Calculations on Ruddlesden-Popper Ba2ZrO4 (I4/mmm) with r2SCAN yield a volume of the conventional unit cell (14 atoms) of 237.2 Å³.